Simulation summary

Compound & Functional & Ideal work of separation (W_sep) [J/m^2] & Shortest film–substrate distance [Å] & Dipole-induced potential shift at the interface [eV] \\
\hline
F-43m BP(110) on F-43m ZnSe(110) & r²SCAN+rVV10 & 0.92 & 2.09 & 0.76 \\